Calculated properties

At the r²SCAN level, YAgSi in P-62m shows a L* value of 74, a colour parameter a* of 0.00, a b* of -2 and a chroma in the CIE L*a*b* colour space of 2.
According to r²SCAN, hexagonal W<sub>2</sub>Rh<sub>3</sub>Ir<sub>3</sub> in P-6m2 has a L* value of 82, a colour parameter a* of -1, a b* of -2 and a chroma in the CIE L*a*b* colour space of 2.
At the r²SCAN level, Mg4RhCu in I422 shows a L* value of 84, a colour parameter a* of 1, a b* of 2 and a chroma in the CIE L*a*b* colour space of 2.
At the r²SCAN level, tetragonal LaNiPtGa<sub>2</sub> in P4/nmm shows a L* value of 78, a colour parameter a* of -2, a b* of 6 and a chroma in the CIE L*a*b* colour space of 6.
According to r²SCAN, LaNiRhSnP in P4/nmm has a L* value of 75, a colour parameter a* of -1, a b* of 7 and a chroma in the CIE L*a*b* colour space of 7.
According to r²SCAN, tetragonal MgAg<sub>3</sub>Zn<sub>2</sub> in P4/mmm has a L* value of 82, a colour parameter a* of 12, a b* of -1 and a chroma in the CIE L*a*b* colour space of 12.
According to r²SCAN, trigonal ordered Ta<sub>0.5</sub>Nb<sub>1.5</sub>GaB in P3m1 has a L* value of 73, a colour parameter a* of 2, a b* of -2 and a chroma in the CIE L*a*b* colour space of 3.
At the r²SCAN level, tetragonal CaYRh<sub>2</sub> in P4/mmm shows a L* value of 76, a colour parameter a* of -1, a b* of 16 and a chroma in the CIE L*a*b* colour space of 16.
According to r²SCAN, tetragonal Li<sub>2</sub>Mn<sub>2</sub>As<sub>2</sub>H in I4/mmm has a L* value of 61, a colour parameter a* of 7, a b* of -1 and a chroma in the CIE L*a*b* colour space of 7.
At the r²SCAN level, monoclinic Ti<sub>2</sub>Pd<sub>3</sub>Cu<sub>4</sub> in C2/m shows a L* value of 79, a colour parameter a* of 0.00, a b* of -2 and a chroma in the CIE L*a*b* colour space of 2.
At the r²SCAN level, orthorhombic CuS in Cmcm shows a L* value of 51, a colour parameter a* of -5, a b* of -15 and a chroma in the CIE L*a*b* colour space of 16.
At the r²SCAN level, La3In7 in Cmmm shows a L* value of 87, a colour parameter a* of -1, a b* of 4 and a chroma in the CIE L*a*b* colour space of 4.
At the r²SCAN level, Hf2Zn2In in Cmmm shows a L* value of 77, a colour parameter a* of 1, a b* of 0.00 and a chroma in the CIE L*a*b* colour space of 1.
According to r²SCAN, LaNiP2 in I-4m2 has a L* value of 68, a colour parameter a* of 2, a b* of -3 and a chroma in the CIE L*a*b* colour space of 4.
At the r²SCAN level, cubic SrHg in Pm-3m shows a L* value of 85, a colour parameter a* of 0.00, a b* of 6 and a chroma in the CIE L*a*b* colour space of 6.
At the r²SCAN level, monoclinic ScZr in C2/m shows a L* value of 81, a colour parameter a* of 0.00, a b* of 0.00 and a chroma in the CIE L*a*b* colour space of 0.00.
At the r²SCAN level, tetragonal Cu<sub>15</sub>Au<sub>4</sub>Ge in P4/mmm shows a L* value of 85, a colour parameter a* of 1, a b* of 8 and a chroma in the CIE L*a*b* colour space of 8.
At the r²SCAN level, trigonal Hf<sub>6</sub>O in P-31m shows a L* value of 78, a colour parameter a* of -3, a b* of 0.00 and a chroma in the CIE L*a*b* colour space of 3.
At the r²SCAN level, trigonal YScAu<sub>2</sub>Ga<sub>2</sub> in P-3m1 shows a L* value of 76, a colour parameter a* of -2, a b* of 7 and a chroma in the CIE L*a*b* colour space of 7.
According to r²SCAN, hexagonal Ta<sub>4</sub>InC<sub>2</sub>S in P-6m2 has a L* value of 75, a colour parameter a* of 5, a b* of 5 and a chroma in the CIE L*a*b* colour space of 7.
According to r²SCAN, orthorhombic Pr<sub>2</sub>Pd<sub>3</sub>Ge<sub>5</sub> in Ibam has a L* value of 78, a colour parameter a* of 1, a b* of 3 and a chroma in the CIE L*a*b* colour space of 3.
At the r²SCAN level, hexagonal WAl<sub>5</sub> in P6<sub>3</sub>22 shows a L* value of 80, a colour parameter a* of -2, a b* of 0.00 and a chroma in the CIE L*a*b* colour space of 2.
According to r²SCAN, orthorhombic Y<sub>2</sub>CoNiSi<sub>4</sub> in Amm2 has a L* value of 74, a colour parameter a* of -1, a b* of 3 and a chroma in the CIE L*a*b* colour space of 3.
According to r²SCAN, hexagonal CaHgSn in P6<sub>3</sub>/mmc has a L* value of 84, a colour parameter a* of -4, a b* of 12 and a chroma in the CIE L*a*b* colour space of 13.